Calculated properties

Crystal; Space group; Case; Theory; Remark; Result; experimental value
Cd5V3O(PO4)6; C2/c, No. 15; -; r²SCAN+U; -; "energy above hull (E_hull) 0.0 meV atom⁻¹; density 4.59 g/cc"; -
ScAlN2; Pm; Ga substituting for Al (site 3 of 4), 1 in 8; HSE06 hybrid DFT; -; substitutional energy 1.89 eV; -
zinc silicon nitride (ZnSiN2); I-42d, No. 122; -; HSE06+BSE; -; refractive index n at 589 nm with electron-hole interaction 2.318; ZnSiN2 (Pna21): refractive index 2.179 (film, at 676.4 nm, in the basal plane, TE min guided mode, assumed to be n_x)
BaMgGa2; P21/m; -; r2SCAN meta-GGA; -; calculated energy gap 0.00 eV; -
K4Er3ScO8; R-3m, No. 166; point defect H(i); HSE06 hybrid DFT; 4f levels left out; "(1+/1-) CTL above the VBM 3.72 eV; (1+/1-) CTL below the CBM 1.78 eV"; -
crystalline AlMo/amorphous hafnium silicate, with 7 O/nm² at the interface; -; -; r²SCAN with HSE06 band edges; "a learned potential made the glass; doubtful"; ΦBp 4.436 eV; -
SrHg2 (001) surface; Imma, No. 74; outermost layer Sr, subsurface 2 Hg; r2SCAN meta-GGA; -; workfunction 2.71 eV; -
MgRh2Bi; Fm-3m; -; r²SCAN with spin–orbit coupling; -; orbital contribution to the Rh magnetic moment with spins oriented along the a axis 0.056 Bohr magnetons; -
brownmillerite Sr2In2O5; Ima2, No. 46; neutral point defect v(O), Wyckoff position 8c at (0.14, 0.08, 0.44), O-rich limit; r2SCAN meta-GGA; -; defect formation energy 3.40 eV; -
SrAgScSe2S; Cmcm, No. 63; -; r²SCAN shifted to the HSE06 gap; -; "static refractive index n(0) 2.63; ε∞ 6.93; refractive index at a wavelength of 589 nm 2.91; long-wavelength refractive-index anisotropy 0.086; double refraction for 589 nm light 0.175; direct absorption onset at α = 1 μm⁻¹ 2.29 eV"; -
silver aluminum selenide (AgAlSe2); P4_2/m, No. 84; -; r²SCAN+rVV10; -; "one-dimensional rms displacement of Ag atoms at 298 K 0.234 angstrom; one-dimensional rms displacement of Al atoms at 298 K 0.154 angstrom; one-dimensional rms displacement of Se atoms at 298 K 0.156 angstrom"; -
LiAgS; Cmme; -; r2SCAN meta-GGA; -; "EFG tensor eigenvalue Vzz for S -6.94 ×10²¹ V/m²; asymmetry parameter η of the S EFG tensor 0.57; S quadrupolar coupling constant CQ (absolute value) 11.6 MHz; highest S NQR frequency 6.13 MHz"; -